Calculated properties

formula  space group  theory  result
F7LaPb2  I4/mmm, tetragonal  r2SCAN+rVV10  volume of the conventional unit cell (20 atoms) 298.8 Å³
Sc2Pd3Pt  R-3m  SevenNet-l3i5 (machine-learned potential)  unit cell volume (hexagonal axes, 18 atoms) 316.3 Å³
B2FeRu  Imm2, orthorhombic  HISS  cell volume (Z = 2) 74.03 Å³
HfGeO4  P-4m2  MACE-MPA-0 (machine-learned potential)  cell volume V 64.71 Å³; number of atoms in the cell 6
Cl4Cs5Hg  P4/mmm, tetragonal  r2SCAN+rVV10  unit cell volume (Z = 1) 359.9 Å³
AlGaOS3Zn  P1, triclinic  HISS  conventional cell volume 130.4 Å³; number of formula units Z 1; volume per atom 18.63 Å³
GeHScTa  I4/mmm, tetragonal  DFT (PBEsol)  conventional cell volume 224.2 Å³; number of atoms in the cell 16; volume per atom 14.01 Å³
SnTe4Y4  C2/m, monoclinic  DFT (PBEsol)  cell volume (18 atoms) 563.1 Å³
InBi  P4/nmm  DFT (PBE)  unit-cell volume (Z = 2) 124.2 Å³
ordered Sn0.75Ge0.25O  P1, triclinic  r2SCAN+rVV10  cell volume 144.5 Å³; number of atoms in the cell 8; volume per atom 18.06 Å³
B2NP  P-3m1, trigonal  rVV10  volume of the conventional unit cell (8 atoms) 87.76 Å³; volume per atom 10.97 Å³
CuO8ScW2  P2, monoclinic  CHGNet 0.3.0+D3(BJ) (machine-learned potential)  volume of the conventional unit cell (Z = 1) 139.7 Å³; volume per atom 11.64 Å³
Al2NbRhRu2  P4mm, tetragonal  DFT (PBEsol)  conventional cell volume 84.13 Å³; number of atoms in the cell 6; volume per atom 14.02 Å³
N8ThY7  P4/mmm, tetragonal  r2SCAN meta-GGA  unit cell volume (Z = 1) 240.5 Å³
AgIr  P4/mmm, tetragonal  MACE-MPA-0 (machine-learned potential)  cell volume 31.90 Å³; number of formula units Z 1; volume per atom 15.95 Å³
As3YZn3  P63/mmc, hexagonal  HSE06 hybrid DFT  unit-cell volume (14 atoms) 302.7 Å³